Au4NbZn in P4/mmm by r²SCAN => unit cell volume 101.2 Å³, number of atoms in the cell 6, volume per atom 16.87 Å³
CaS2 in Pa-3 by rev-vdW-DF2 => cell volume 288.6 Å³, number of atoms in the cell 12
GeSc3Se2 in Immm by r²SCAN => unit cell volume 247.9 Å³, number of formula units Z 2
Ga2TiV2 in P4/mbm by HSE12s => volume of the unit cell 144.5 Å³, number of formula units Z 2, volume per atom 14.45 Å³
Ga4AlN2As3 in R3m by PET-OMat-S (machine-learned potential) => volume of the unit cell (hexagonal axes) 549.7 Å³, number of atoms in the cell 30
Hf2CS MAX phase in P63/mmc by GGA-PBEsol => unit cell volume (Z = 2) 115.8 Å³, volume per atom 14.48 Å³
Hg3Ir3Pd2Te6 in Cmcm by GGA-PBEsol => unit cell volume (Z = 4) 1315 Å³
Mo in Im-3m by GGA-PBE => unit-cell volume (2 atoms) 31.57 Å³
BiSbSe3 in P2/m by rVV10 => cell volume V 291.0 Å³, number of atoms in the cell 10
wurtzite CdTe in P63mc by GGA-PBE => unit-cell volume (Z = 2) 145.1 Å³
Cu2Sc3Zn in P4/mmm by GGA-PBEsol => cell volume V (Z = 1) 102.1 Å³
Hf2RhTi in P4/mmm by r²SCAN => volume of the conventional unit cell 72.97 Å³, number of formula units Z 1
GeTa in I41md by r²SCAN => volume of the conventional unit cell 142.4 Å³, number of formula units Z 4
CdIrLi2 in I4/mmm by PET-OMat-S (machine-learned potential) => unit-cell volume 119.4 Å³, number of formula units Z 2
Eu3In4Pd4 in I-43m by GGA-PBEsol => volume of the unit cell (22 atoms) 528.5 Å³
C2GeSi in Pmm2 by LDA => unit cell volume 45.81 Å³, number of formula units Z 1
Ta2TiC3 in P4/nmm by PET-OMat-S (machine-learned potential) => unit cell volume 131.1 Å³, number of atoms in the cell 12
LiN2Ta in P-6m2 by r2SCAN+rVV10 => unit cell volume (Z = 1) 44.08 Å³, volume per atom 11.02 Å³
GaNNb3 in Cmcm by GGA-PBEsol => cell volume (20 atoms) 284.8 Å³
CuAu-type CuInTe2 by GGA-PBEsol => unit cell volume 118.5 Å³, number of atoms in the cell 4, volume per atom 29.61 Å³
wurtzite HgS in P63mc by rev-vdW-DF2 => volume of the conventional unit cell 105.7 Å³, number of formula units Z 2, volume per atom 26.43 Å³
BrCl5Rb2 in P21/m by r2SCAN+rVV10 => cell volume V 473.1 Å³, number of formula units Z 2, volume per atom 29.57 Å³
BaMg5Sb4 in P-3m1 by HSEsol => cell volume 285.0 Å³, number of formula units Z 1, volume per atom 28.50 Å³
O2SrY in P21/m by r²SCAN => cell volume (80 atoms) 1490 Å³